We ran r2SCAN+D3(BJ)-ATM on tetragonal MgY3GaSi (I4/mmm, #139) and found that its volume is 23.4 Å³ per atom. We ran DFT-r2SCAN on orthorhombic Co3Pt (Cmmm, #65) and found that its states at Fermi level with spin-orbit coupling is 0.75 per eV per atom and its cohesive energy with spin-orbit coupling is 4.78 eV/atom. When monoclinic Na3PaGe2Te6 (C2/m, #12) is calculated with r2SCAN+rVV10 shifted to the HSE06 gap, the refractive index at 589 nm (perpendicular to the ab plane) is 3.25, the refractive index at 589 nm (along a) is 4.73 and the refractive index at 589 nm (along b) is 4.81. When P-3m1 HfS2(0001) on P63/mmc BN(0001) is calculated with r2SCAN+rVV10 with HSE06 band edges, the valence offset (film less substrate) is -0.126 eV and the conduction offset (film less substrate) is -3.80 eV. When cubic ScNbFe4 (F-43m, #216) is calculated with DFT-r2SCAN (remark: metallic, and in good metals electrons carry most of the heat), the bulk over shear modulus is 1.57, the longitudinal sound speed is 5.95 km/s, the transverse sound speed is 3.50 km/s, the mean sound speed is 3.87 km/s, the Debye temperature is 478 K and the minimum lattice thermal conductivity is 1.2 W/(m K). We ran DFT-HSE06 on tetragonal K5AuO2S (P4/mmm, #123) and found that its lowest optical phonon at the zone centre (negative if imaginary) is 51.47 cm⁻¹. We ran DFT-r2SCAN on tetragonal Ru2Ge3 (P-4c2, #116) and found that its mean electron effective mass is 2.20 electron masses. We ran DFT-r2SCAN on Li2Pd3Ag4 (C2/m) and found that its formation energy is -0.20 eV per atom. When orthorhombic Mg6NiPt5 (Cmmm, #65) is calculated with DFT-r2SCAN, the theoretical band gap with spin-orbit coupling is 0.00 eV. When FrInBi2 (C2/c) is calculated with r2SCAN+rVV10, the sunlight absorbed by an opaque piece is 59 %, the daylight through a 10 nm film is 27 %, the width of hyperbolic range is 0.00 eV and the mean interband ε2 from 800 to 2500 nm is 7.2. We ran r2SCAN+rVV10 on a (001)-oriented surface of orthorhombic GaSbTe (Pnma, #62) and found that its surface ionization energy is 5.42 eV. When tetragonal Li2CuAlSi2 (P-4m2, #115) (spin-orbit: if heavy) is calculated with isotropic Eliashberg theory in r2SCAN, the superconducting temperature by isotropic Eliashberg theory is 0.1 K. We ran r2SCAN+rVV10 on rhombohedral NiS2 (R-3m, #166) and found that its mean interband ε2 from 800 to 2500 nm is 16. We ran PET-OMat-S (machine-learned potential) on Ga3InNAs3 (Pmm2) (remark: without LO-TO splitting) and found that its highest zone-center phonon frequency is 402 cm⁻¹. We ran r2SCAN+U+rVV10 on triclinic Cu(NO3)2·6H2O (P-1, #2) and found that its field gradient Vzz (Cu) is -23.9 ×10²¹ V/m², its field gradient's asymmetry (Cu) is 0.17, its quadrupole coupling size (Cu) is 127 MHz and its highest NQR line (Cu) is 63.8 MHz. We ran DFT-r2SCAN on the (100) surface of Y2Cu2O5 (Pna21) (ending in half a plane of O over Cu, Y, half a plane of O and O) and found that its moment within spheres of topmost atoms (Cu) is 0.54 μB.